Calculated properties

MgBr<sub>2</sub>(0001)/As<sub>2</sub>S<sub>3</sub>(010) junction by r²SCAN+rVV10 with HSE06 band edges → barrier height for holes going from MgBr<sub>2</sub> to As<sub>2</sub>S<sub>3</sub> -1.59 eV, barrier height for electrons going from As<sub>2</sub>S<sub>3</sub> to MgBr<sub>2</sub> 1.17 eV